Calculated properties

r2SCAN+rVV10 gives Tl5UTe4 (space group C2/m) an energy above hull of 32 meV/atom, a cohesive energy of 3.29 eV/atom, a states at Fermi level of 0.18 per eV per atom, an unenhanced Sommerfeld coefficient of 4.3 mJ/(mol K²), a density of 8.55 g/cm³ and a formation energy with spin-orbit coupling of -0.454 eV/atom.
r2SCAN+rVV10 predicts that Br5 Na2 Pd1 (space group Cmcm) has an energy above hull of 51 meV/atom, a cohesive energy of 2.79 eV/atom, a states at Fermi level of 0.08 per eV per atom, an unenhanced Sommerfeld coefficient of 1.60 mJ/(mol K²) and a density of 3.96 g/cm³.
r²SCAN predicts that Cu3 Pd13 S7 (space group R3m) has an energy above hull of 1 meV/atom, a cohesive energy of 4.05 eV/atom, a states at Fermi level of 0.21 per eV per atom, an unenhanced Sommerfeld coefficient of 11.5 mJ/(mol K²) and a density of 8.44 g/cm³.
r²SCAN gives Fe1 Mn4 N2 Zn1 (space group P-6m2) an energy above hull of 118 meV/atom, a cohesive energy of 3.86 eV/atom, a states at Fermi level of 0.42 per eV per atom, an unenhanced Sommerfeld coefficient of 7.92 mJ/(mol K²) and a density of 6.74 g/cm³.
r²SCAN gives Co1 Ga5 Sc3 (space group Amm2) an energy above hull of 49 meV/atom, a cohesive energy of 4.05 eV/atom, a states at Fermi level of 0.22 per eV per atom, an unenhanced Sommerfeld coefficient of 4.68 mJ/(mol K²) and a density of 5.92 g/cm³.
r²SCAN gives Ge2 La7 Rh2 (space group Imm2) an energy above hull of 83 meV/atom, a cohesive energy of 4.88 eV/atom, a states at Fermi level of 0.79 per eV per atom, an unenhanced Sommerfeld coefficient of 20.5 mJ/(mol K²) and a density of 6.92 g/cm³.
r²SCAN gives Ca2 Cu1 Ir1 N2 (space group Pmmm) an energy above hull of 7 meV/atom, a cohesive energy of 4.83 eV/atom, a states at Fermi level of 0.22 per eV per atom, an unenhanced Sommerfeld coefficient of 3.12 mJ/(mol K²), a density of 6.32 g/cm³ and a formation energy with spin-orbit coupling of -0.694 eV/atom.
r²SCAN predicts that Co1 Hf4 Rh3 (space group I4/mmm) has an energy above hull of 55 meV/atom, a cohesive energy of 6.57 eV/atom, a states at Fermi level of 0.72 per eV per atom, an unenhanced Sommerfeld coefficient of 13.60 mJ/(mol K²), a density of 13.23 g/cm³ and a formation energy with spin-orbit coupling of -0.766 eV/atom.
r²SCAN predicts that Mg1 Pd1 Ti1 (space group P4/nmm) has an energy above hull of 0.0 meV/atom, a cohesive energy of 3.99 eV/atom, a states at Fermi level of 0.55 per eV per atom, an unenhanced Sommerfeld coefficient of 3.90 mJ/(mol K²) and a density of 5.80 g/cm³.
r²SCAN gives Au6 Mn1 Zn5 (space group P2/m) an energy above hull of 10 meV/atom, a cohesive energy of 2.83 eV/atom, a states at Fermi level of 0.27 per eV per atom, an unenhanced Sommerfeld coefficient of 7.7 mJ/(mol K²), a density of 13.72 g/cm³ and a formation energy with spin-orbit coupling of -0.249 eV/atom.
r2SCAN+rVV10 predicts that Al1 Se1 Sn1 (space group R-3m) has an energy above hull of 169 meV/atom, a cohesive energy of 3.69 eV/atom, a states at Fermi level of 0.21 per eV per atom, an unenhanced Sommerfeld coefficient of 1.47 mJ/(mol K²), a density of 4.43 g/cm³ and a formation energy with spin-orbit coupling of -0.385 eV/atom.
r²SCAN predicts that YbCrSb3 (space group Pbcm) has an energy above hull of 22 meV/atom, a cohesive energy of 3.12 eV/atom, a states at Fermi level of 0.44 per eV per atom, an unenhanced Sommerfeld coefficient of 5.15 mJ/(mol K²), a density of 8.04 g/cm³ and a formation energy with spin-orbit coupling of -0.495 eV/atom.
r²SCAN predicts that Cd2 Eu1 P2 (space group P-3m1) has an energy above hull of 0.0 meV/atom, a cohesive energy of 2.98 eV/atom, a states at Fermi level of 0.02 per eV per atom, an unenhanced Sommerfeld coefficient of 0.25 mJ/(mol K²) and a density of 6.29 g/cm³.
r²SCAN predicts that Cu9 Mg2 Zr1 (space group R-3m) has an energy above hull of 27 meV/atom, a cohesive energy of 3.78 eV/atom, a states at Fermi level of 0.53 per eV per atom, an unenhanced Sommerfeld coefficient of 15.0 mJ/(mol K²) and a density of 7.16 g/cm³.
r²SCAN predicts that TaRuBe (space group P-62m) has an energy above hull of 0.0 meV/atom, a cohesive energy of 6.56 eV/atom, a states at Fermi level of 0.19 per eV per atom, an unenhanced Sommerfeld coefficient of 1.35 mJ/(mol K²), a density of 12.49 g/cm³ and a formation energy with spin-orbit coupling of -0.551 eV/atom.
r2SCAN+rVV10 gives Ba2 Bi3 Li4 Tl1 (space group P-4m2) an energy above hull of 49 meV/atom, a cohesive energy of 2.85 eV/atom, a states at Fermi level of 0.38 per eV per atom, an unenhanced Sommerfeld coefficient of 8.9 mJ/(mol K²), a density of 6.75 g/cm³ and a formation energy with spin-orbit coupling of -0.771 eV/atom.
r²SCAN gives La4 Rh1 Sn1 (space group P21/m) an energy above hull of 66 meV/atom, a cohesive energy of 4.71 eV/atom, a states at Fermi level of 0.69 per eV per atom, an unenhanced Sommerfeld coefficient of 9.84 mJ/(mol K²), a density of 6.64 g/cm³ and a formation energy with spin-orbit coupling of -0.635 eV/atom.
r²SCAN predicts that In4 La1 Pd2 Y1 (space group Amm2) has an energy above hull of 15 meV/atom, a cohesive energy of 3.99 eV/atom, a states at Fermi level of 0.58 per eV per atom, an unenhanced Sommerfeld coefficient of 10.96 mJ/(mol K²) and a density of 8.14 g/cm³.
r²SCAN gives Ga1 Ge2 In2 Rh1 Sc3 (space group Amm2) an energy above hull of 30 meV/atom, a cohesive energy of 4.40 eV/atom, a states at Fermi level of 0.31 per eV per atom, an unenhanced Sommerfeld coefficient of 6.57 mJ/(mol K²) and a density of 6.65 g/cm³.
r²SCAN predicts that In2 Pt9 V1 (space group P4/mmm) has an energy above hull of 0.0 meV/atom, a cohesive energy of 5.54 eV/atom, a states at Fermi level of 0.66 per eV per atom, an unenhanced Sommerfeld coefficient of 18.7 mJ/(mol K²), a density of 17.97 g/cm³ and a formation energy with spin-orbit coupling of -0.461 eV/atom.
r2SCAN+U predicts that Fe3 O15 Sr5 W2 (space group I4/m) has an energy above hull of 8 meV/atom, a states at Fermi level of 0.11 per eV per atom, an unenhanced Sommerfeld coefficient of 6.8 mJ/(mol K²), a density of 6.50 g/cm³ and a states at Fermi level with spin-orbit coupling of 0.11 per eV per atom.
r²SCAN predicts that Ba2Ni5Si4 (space group C2/m) has an energy above hull of 8 meV/atom, a cohesive energy of 4.74 eV/atom, a states at Fermi level of 0.48 per eV per atom, an unenhanced Sommerfeld coefficient of 12.4 mJ/(mol K²) and a density of 5.62 g/cm³.
r2SCAN+rVV10 gives Bi1 Ni2 Te2 (space group P63/mmc) an energy above hull of 10 meV/atom, a cohesive energy of 3.65 eV/atom, a states at Fermi level of 0.54 per eV per atom, an unenhanced Sommerfeld coefficient of 6.40 mJ/(mol K²), a density of 8.87 g/cm³ and a formation energy with spin-orbit coupling of -0.153 eV/atom.
r²SCAN predicts that As2 Rh2 Sr1 (space group P4/nmm) has an energy above hull of 48 meV/atom, a cohesive energy of 4.53 eV/atom, a states at Fermi level of 0.51 per eV per atom, an unenhanced Sommerfeld coefficient of 6.00 mJ/(mol K²) and a density of 7.84 g/cm³.
r²SCAN gives Ge2 Sr3 Zn3 (space group Cmcm) an energy above hull of 65 meV/atom, a cohesive energy of 2.67 eV/atom, a states at Fermi level of 0.38 per eV per atom, an unenhanced Sommerfeld coefficient of 7.20 mJ/(mol K²) and a density of 4.78 g/cm³.
r²SCAN gives Ir2 Ni5 Rh5 (space group C2/m) an energy above hull of 47 meV/atom, a cohesive energy of 5.36 eV/atom, a states at Fermi level of 1.31 per eV per atom, an unenhanced Sommerfeld coefficient of 37.0 mJ/(mol K²), a density of 13.07 g/cm³ and a formation energy with spin-orbit coupling of 0.026 eV/atom.
r²SCAN predicts that Y2Au3Al5 (space group Ibam) has an energy above hull of 7 meV/atom, a cohesive energy of 4.38 eV/atom, a states at Fermi level of 0.36 per eV per atom, an unenhanced Sommerfeld coefficient of 8.5 mJ/(mol K²), a density of 7.75 g/cm³ and a formation energy with spin-orbit coupling of -0.764 eV/atom.
r²SCAN gives Cu3 In1 Y2 (space group Fmmm) an energy above hull of 103 meV/atom, a cohesive energy of 4.00 eV/atom, a states at Fermi level of 0.73 per eV per atom, an unenhanced Sommerfeld coefficient of 10.26 mJ/(mol K²) and a density of 6.62 g/cm³.
r²SCAN gives Ba3AgZn (space group C2/m) an energy above hull of 43 meV/atom, a cohesive energy of 2.24 eV/atom, a states at Fermi level of 0.87 per eV per atom, an unenhanced Sommerfeld coefficient of 10.25 mJ/(mol K²) and a density of 4.41 g/cm³.
r²SCAN gives BaGa2Ge2 (space group P-3m1) an energy above hull of 93 meV/atom, a cohesive energy of 3.49 eV/atom, a states at Fermi level of 0.15 per eV per atom, an unenhanced Sommerfeld coefficient of 1.75 mJ/(mol K²) and a density of 5.64 g/cm³.
r²SCAN predicts that Au1 Pt3 Si4 Sr2 (space group P-4m2) has an energy above hull of 21 meV/atom, a cohesive energy of 5.14 eV/atom, a states at Fermi level of 0.38 per eV per atom, an unenhanced Sommerfeld coefficient of 9.0 mJ/(mol K²), a density of 9.51 g/cm³ and a formation energy with spin-orbit coupling of -0.861 eV/atom.
r²SCAN predicts that Al1 Zn5 (space group P4/mmm) has an energy above hull of 32 meV/atom, a cohesive energy of 1.79 eV/atom, a states at Fermi level of 0.25 per eV per atom, an unenhanced Sommerfeld coefficient of 3.60 mJ/(mol K²) and a density of 6.69 g/cm³.